Computed values

| formula | space group | functional | remark | Pugh ratio (K/G) | longitudinal wave velocity [km s⁻¹] | transverse sound velocity [km s⁻¹] | average sound velocity [km s⁻¹] | θ$_{Debye}$ [K] | κ$_{min}$ [W/m-K] |
|---|---|---|---|---|---|---|---|---|---|
| ordered Ta$_{0.5}$Nb$_{1.5}$InC | P3m1 | r²SCAN | metallic, and in good metals electrons carry most of the heat | 1.63 | 5.78 | 3.36 | 3.72 | 442 | 1.1 |